Computed values

CuSiPS [R3m] by LDA -> conventional cell volume (hexagonal axes, Z = 3) 203.5 Å³
tellurium disulfide [Ama2] by r2SCAN+rVV10 -> volume of the unit cell 710.6 Å³, number of formula units Z 8, volume per atom 29.61 Å³
B1 N5 Sr2 [C2/m] by r²SCAN -> cell volume V (Z = 2) 289.4 Å³
Cl4 Cs2 I2 Te1 [I4/m] by r2SCAN-L -> volume of the conventional unit cell 660.9 Å³, number of atoms in the cell 18
AlBP2 [Pmn21] by LAK -> cell volume 127.8 Å³, number of atoms in the cell 8
cesium tin sulfide CsSnS3 [P-1] by rev-vdW-DF2 -> cell volume V 302.9 Å³, number of formula units Z 2, volume per atom 30.29 Å³
ordered Ta0.5Nb0.5N [P-6m2] by LDA -> volume of the unit cell 41.84 Å³, number of atoms in the cell 4, volume per atom 10.46 Å³
Al2 Br1 I1 Te2 [P1] by rVV10 -> conventional cell volume 214.6 Å³, number of formula units Z 1, volume per atom 35.77 Å³